First-principles data

At the r²SCAN+rVV10 level, C2H6O2Se (space group #15) shows a net moment per formula unit of 0.00 μB.